DFT results

compound  space group  theory  theoretical band-gap energy [eV]
HfRu4Ge3  Pmmm  DFT-PBEsol  0.00
KAgAl<sub>2</sub>S<sub>4</sub>  I-42m  DFT (LDA)  1.77
Tl<sub>2</sub>HgSnS<sub>4</sub>  C2  DD-RSH-CAM  2.43
BaIn<sub>2</sub>SnBr<sub>6</sub>  R3  DFT-HSE06  2.98